Calculated properties

According to DFT (LDA), Crᵢ⁰ in K₂NaCrH₆ in Fm3̄m (30 atoms per supercell) (remark: doubtful: the moment doesn't fit the electron count, so bands are partly filled on this k-mesh) has a total magnetization of the cell of 12.8 μB and a largest local magnetic moment (spin contribution) of 3.576 μB.

According to DFT-r2SCAN, a random alloy of GdHoTi2O7 in Fd-3m (remark: The cell didn't keep the structure that is given, since the atoms of one kind of site moved 0.10 Å together, so its values are those of a distorted form) has a cell volume per atom of 12 A^3/atom.

According to rev-vdW-DF2, NdFeO₃ in Pnma (remark: 4f levels left out) has a calculated smallest direct gap of 0.55 eV. Measurements on it find an optical gap of 2.06 eV (orthorhombic).

According to r2SCAN+rVV10, Fm3̄m LaSb (100)/C2/c YNbO₄ (010) (remark: this method failed a lab check: work of separation) has a work of separation (WoS) of 0.69 J/m^2.

According to PET-OMat-S (machine-learned potential), RuAu in P4/nmm has a wavenumber of the lowest-lying optical phonon at the Brillouin zone centre (negative if imaginary) of 58.90 cm^-1.

At the r2SCAN with spin–orbit coupling level, Mn₂CoGe in Imm2 shows a m_L(Co) with spins along the a direction of 0.061 μB and a m_orb(Co) for M ∥ b of 0.056 μB.

At the DFT-HSE06 level, Ca₃Mg₅Si₈O₂₄ in P1 shows a calculated E_gap with SO coupling of 6.77 eV.

At the r2SCAN with spin–orbit coupling level, electrons in MgZn3O4 in Cm shows a thermoelectric power at 900 K and a carrier density of 1e+18 cm⁻³ of -462 μV/K, a thermoelectric power at 900 K and a carrier density of 1e+19 cm⁻³ of -269 μV/K and a thermoelectric power at 900 K and a carrier density of 1e+20 cm⁻³ of -106 μV/K.

At the DFT-r2SCAN level, ZnBe₄Te₅ in P3m1 shows a cell volume per atom of 24 A^3/atom.

At the DFT-HSE06 level, CuPS in Pnma shows a calculated smallest direct gap of 0.73 eV, a calculated E_gap with SO coupling of 0.54 eV and a calculated smallest direct gap including spin–orbit coupling (SOC) of 0.73 eV.

According to BLYP, Ir₃Si in I4/mcm (remark: doubtful: the average over energy may be far from the value at the Fermi level itself, and can even change the other way) has a near-Fermi-level density of states (DOS, window half-width ≈ 0.2 eV) of 0.581 states/eV per atom.

At the DFT-r2SCAN level, Pr2Ti2O7 in Fd-3m (remark: 4f moments left out) shows a net magnetization of 0.0 Bohr magnetons per atom.

At the DFT-r2SCAN level, PdPt₆Sn in P4/mmm shows a 4d orbital population per Pd atom (occupied states) of 9.2, a mean energy of the filled palladium 4d states measured from the Fermi level of -2.67 eV, a 5d orbital population per Pt atom (occupied states) of 9.0, a mean energy of the filled platinum 5d states measured from the Fermi level of -3.31 eV, a 5s orbital population per Sn atom (occupied states) of 1.3 and a mean energy of the filled tin 5s states measured from the Fermi level of -8.90 eV.

According to DFT-r2SCAN, wurtzite CdSe in P63mc (+0.8% biaxial strain in the (11-20) plane) (remark: without LO-TO splitting) has a highest Γ-point phonon frequency of 182 cm^-1.

According to MS-PBEl, V_Pd⁰ (site 4 of 4) in Y₂TiPd₉ in P4/mmm (24 atoms per supercell) has a near-Fermi-level density of states (DOS, window half-width ≈ 0.4 eV) of 0.424 states/eV per atom.

According to r2SCAN+U, CeCmV2O8 in I-4m2 has a distance to the convex hull of 2 meV per atom, a volumetric mass density of 5.87 g/cm³ and a net magnetisation of 8 μB per formula unit.